DFT results

* TaNbTi₂C₃ (space group #160): PBEsol unit cell volume (hexagonal axes) 245.4 Å³, number of atoms in the cell 21
* ScCrF5 (space group P21/c): r2SCAN+U unit cell volume (28 atoms) 415.5 Å³
* Ta2Hf5 (space group C2/m): SevenNet-0 (machine-learned potential) unit cell volume 292.2 Å³, number of atoms in the cell 14, volume per atom 20.87 Å³
* PtInSn (space group #59): PET-OMat-S (machine-learned potential) unit cell volume 274.3 Å³, number of atoms in the cell 12, volume per atom 22.86 Å³